Computed values

Q: What does r²SCAN+rVV10 with HSE06 band edges give for tetragonal PbTiO3(210) contacted by Zn(0001) (remark: this method failed a lab check: a barrier's change between two metals on one substrate)?
A: The electron barrier height is 0.53 eV and the hole barrier height is 2.33 eV.

Q: What does r²SCAN+rVV10 with HSE06 band edges give for Fm-3m TiN(100) on Fd-3m C(111) (remark: this method failed a lab check: a barrier's change between two metals on one substrate)?
A: The electron barrier height is 4.04 eV and the hole barrier height is 1.27 eV.

Task: estimate the r²SCAN+rVV10 with HSE06 band edges result for CaZn2As2(0001) contacted by Mo2GaC(0001) (remark: this method failed a lab check: a barrier's change between two metals on one substrate).
Answer: electron barrier height 0.476 eV and hole barrier height 0.738 eV

Q: What does r²SCAN with HSE06 band edges give for Ge(001) contacted by Ti3SiC2 (remark: this method failed its lab check)?
A: The electron barrier height is 0.46 eV and the hole barrier height is 0.19 eV.